Computed values

According to r²SCAN, Sc8Ga2Al in #71 has an electric field gradient (EFG) Vzz at gallium nuclei of 4.56 ×10²¹ V/m², a η of the EFG at Ga of 0.99, a magnitude of e²qQ/h at the Ga site of 18.8 MHz, a highest NQR transition frequency for Ga of 10.9 MHz, an electric field gradient (EFG) Vzz at aluminum nuclei of -0.70 ×10²¹ V/m² and a η of the EFG at Al of 0.02.
At the r²SCAN level, Cs4PaO2(CO3)3 in #15 shows a m(Pa) of 0.17 Bohr magnetons.
According to r²SCAN+U and HSE06, CrTiF6 in #12 (remark: has imaginary modes) has an electronic contribution to the dielectric constant of 2.47, an index of refraction of 1.57, a birefringence of 0.044, a below-bandgap Fresnel reflectance of 0.049, an electronic dipole polarizability of 8.27 Å³ per formula unit and a maximum polar-mode LO frequency ωLO of 718 cm-1.
According to r²SCAN, TaMnFeCo in #216 has a m(Ta) of -0.35 Bohr magnetons, a m(Mn) of 3.30 Bohr magnetons, a m(Fe) of 1.37 Bohr magnetons and a m(Co) of 1.21 Bohr magnetons.
According to DSH, HCrO2 in #9 has a theoretical largest eigenvalue gap in the neighborhood of the Fermi level of 6.215 eV, a theoretical energy gap between occupied and unoccupied states of 6.215 eV and a maximum local spin moment of 2.646 Bohr magnetons. Measurements on HCrO2 (phase not stated) find an optical gap of 3.0 eV (n-type inner layer of passive film on Cr, pH 8.5 buffer, photocurrent spectroscopy).
At the HSE06 level, Zn4O2NF in P21/m shows a theoretical smallest direct gap of 2.34 eV.
According to r²SCAN+U+rVV10, Cu5AsBr12 in C2/m has an E_f of -0.44 eV/atom.
At the r²SCAN+rVV10 level, Ni5SbTe2 in #139 (at 8 GPa) shows a theoretical bandgap of 0.00 eV.